Calculations on MgIr$_2$Si$_2$ (space group I4/mmm) with r²SCAN yield a small-sphere absorption in water over the 400–700 nm range of 16 μm²/μm³ and a small-sphere absorption in water over the 700–1350 nm range of 5.6 μm²/μm³.

Calculations on 3R-calcium disilicide with r²SCAN yield a small-sphere absorption in water over the 400–700 nm range of 7.7 μm²/μm³ and a small-sphere absorption in water over the 700–1350 nm range of 2.1 μm²/μm³.